Calculated properties

r²SCAN gives Sr$_{3}$BCNCl$_{2}$ (Pnma) (for T = 300 K) a cubic anharmonic force as a percentage of the harmonic force at classical thermal displacements of 18, a percentage share of four-phonon interactions in the scattering of heat-conducting phonons of 18 and a coherences' conductivity κ$_{C}$ as a percentage of total lattice thermal conductivity of 17.